Task: estimate the r2SCAN+rVV10 result for F-43m SiGe(110) on Pnma Sb2S3(100).
Answer: work of separation 1.04 J/m², shortest distance across 2.14 Å and interface dipole 0.15 eV